At the DFT (r2SCAN) level, CaNi₃Ga₂ (P6/mmm) shows a resistivity at 300 K (a) of 36 μΩ cm and a resistivity at 300 K (c) of 4.6 μΩ cm. According to PBEsol + spin-orbit coupling, Ni2AuSn4 (R-3m) has a resistivity at 300 K (a) of 8.9 μΩ cm and a resistivity at 300 K (c) of 20 μΩ cm. At the DFT (r2SCAN) level, Sc₂Ir₅P₂ (P4/mmm) shows a resistivity at 300 K (a) of 21 μΩ cm and a resistivity at 300 K (c) of 32 μΩ cm. According to DFT (r2SCAN), Ca₅Cu₂Ga (I4/mcm) has a resistivity at 300 K (a) of 57 μΩ cm and a resistivity at 300 K (c) of 60 μΩ cm. At the DFT (r2SCAN) level, RhAuZn₂ (P4/mmm) shows a resistivity at 300 K (a) of 7.9 μΩ cm and a resistivity at 300 K (c) of 6.4 μΩ cm. At the DFT (r2SCAN) level, ScSi₂ (I4₁/amd) shows a resistivity at 300 K (a) of 18 μΩ cm and a resistivity at 300 K (c) of 76 μΩ cm. According to DFT (PBEsol), Ca3Pd2Ga2 (Pbcm) has a resistivity at 300 K (a) of 140 μΩ cm, a resistivity at 300 K (b) of 36 μΩ cm and a resistivity at 300 K (c) of 73 μΩ cm. At the PBEsol + spin-orbit coupling level, YAgSb₂ (P4/nmm) shows a resistivity at 300 K (a) of 18 μΩ cm and a resistivity at 300 K (c) of 62 μΩ cm. According to PBEsol + spin-orbit coupling, FeB-type ThSi has a resistivity at 300 K (a) of 99 μΩ cm, a resistivity at 300 K (b) of 72 μΩ cm and a resistivity at 300 K (c) of 62 μΩ cm. At the DFT (r2SCAN) level, ScNi₄As₂ (P4₂/mnm) shows a resistivity at 300 K (a) of 54 μΩ cm and a resistivity at 300 K (c) of 22 μΩ cm. At the DFT (r2SCAN) level, CaScPt₂ (P4/mmm) shows a resistivity at 300 K (a) of 7.2 μΩ cm and a resistivity at 300 K (c) of 7.4 μΩ cm. At the DFT (r2SCAN) level, SrPtIn₆ (P4/mmm) shows a resistivity at 300 K (a) of 15 μΩ cm and a resistivity at 300 K (c) of 27 μΩ cm. According to DFT (r2SCAN), Sc4AsP3 (Cmmm) has a resistivity at 300 K (a) of 19 μΩ cm, a resistivity at 300 K (b) of 17 μΩ cm and a resistivity at 300 K (c) of 19 μΩ cm. According to DFT (r2SCAN), Y₂Ru (I4/mcm) has a resistivity at 300 K (a) of 46 μΩ cm and a resistivity at 300 K (c) of 34 μΩ cm.